First-principles data

CuMnIn2Se4 in I-42m by r2SCAN+rVV10 (remark: metallic, and in good metals electrons carry most of the heat) => B/G ratio 6.14, compressional wave velocity 3.34 km/s, shear-wave speed cs 1.22 km/s, average elastic wave velocity vm 1.39 km/s, Debye temperature 139 K, glass limit of κ_lat 0.37 W/(m K)
CaMgSnF6 in P312 by r²SCAN => B/G ratio 3.27, compressional wave velocity 4.99 km/s, shear-wave speed cs 2.32 km/s, average elastic wave velocity vm 2.62 km/s, Debye temperature 316 K, glass limit of κ_lat 0.88 W/(m K)